Calculated properties

Q: What does HSE give for barium fluorotitanate (BaTiF6) [Fm-3m, no. 225]?
A: The unit-cell volume (Z = 4) is 712.0 Å³.

Task: estimate the r²SCAN result for Ac2RuO6H [P2_1/c, no. 14].
Answer: unit-cell volume (Z = 2) 284.2 Å³ and volume per atom 14.21 Å³

Q: What does r²SCAN give for Rh2Ni4In7Sn [Pm]?
A: The unit-cell volume (Z = 1) is 264.9 Å³.

Q: What does GGA-PBEsol give for Mg5Nb3O12 [R3c]?
A: The unit-cell volume (hexagonal axes, Z = 6) is 1303 Å³.

Q: What does r²SCAN give for UZrN2 [R-3m, no. 166]?
A: The unit-cell volume (hexagonal axes) is 160.2 Å³ and the number of formula units Z is 3.

Task: estimate the r²SCAN result for Ho5Tm3Ir2Al2 [F-43m, no. 216].
Answer: unit-cell volume (96 atoms) 2367 Å³ and volume per atom 24.66 Å³

Task: estimate the r²SCAN result for Fe4Ni2B3 [I4/mcm].
Answer: unit-cell volume 321.8 Å³ and number of atoms in the cell 36

Q: What does PET-OMAD-S (machine-learned potential) give for Ti4N [Pm-3m, no. 221]?
A: The unit-cell volume (Z = 1) is 70.03 Å³ and the volume per atom is 14.01 Å³.